DFT results

Within r²SCAN, the (21$\bar{3}$0) face of hexagonal Na$_{3}$Ca$_{3}$AlP$_{4}$ (#186) (Na (out of NaCa) termination above Ca, Na (out of NaAlP), P, P, Ca, Na, P, AlP (out of NaAlP), Ca (out of NaCa) and NaCa) is found to have an unoccupied surface-state position below the conduction band edge of 0.25 eV and a directionally averaged tensile surface stress of 0.0 N/m. The (010) surface of InAl2P3 (Cc) (ending in InAlP over P) was studied in r²SCAN, where its unoccupied surface-state position below the conduction band edge equals 0.33 eV and its directionally averaged tensile surface stress equals 0.4 N/m. Within r²SCAN, the (100) face of monoclinic Li$_{3}$Ba$_{2}$TaN$_{4}$ (#15) (Li termination above Ba) is found to have an unoccupied surface-state position below the conduction band edge of 1.02 eV and a directionally averaged tensile surface stress of 0.5 N/m.